First-principles data

compound & space group & theory & energy separation between the spin-up and spin-down valence band maxima [eV] & absolute difference between majority- and minority-spin CBM energies [eV] \\
\hline
TiPO4 & C2/c & r2SCAN+U & 2.93 & 1.32 \\
rhombohedral ZnMn$_{2}$GeO$_{6}$ & R3 & r2SCAN+U & 1.75 & 1.03 \\
tetragonal NaScVF$_{6}$ & P4$_{2}$nm & r2SCAN+U & 4.92 & 0.09 \\
monoclinic LiMoF$_{6}$ & C2/m & r2SCAN+U & 2.97 & 0.54 \\
LiNpF6 & C2/m & r2SCAN+U & 1.95 & 0.54 \\
monoclinic RbCe$_{2}$Cl$_{6}$ & C2/c & r2SCAN+U & 4.33 & 0.35 \\
monoclinic KMnCrCl$_{5}$ & C2/c & r2SCAN+U+rVV10 & 1.45 & 1.86 \\
K$_{3}$Se$_{6}$UY$_{2}$ & #12 & r2SCAN+rVV10 & 2.09 & 0.16 \\
triclinic Fe$_{3}$CrV$_{2}$(PO$_{4}$)$_{6}$ & P1 & r2SCAN+U & 0.33 & 0.11 \\
UCl3F & C2/m & r2SCAN+rVV10 & 1.58 & 0.85 \\
monoclinic Mo$_{2}$O$_{2}$(PO$_{4}$)(P$_{2}$O$_{7}$) & Cc & r2SCAN+U & 1.05 & 0.07 \\
Ba3ScPu2O9 & P3m1 & r2SCAN+U & 0.62 & 0.35 \\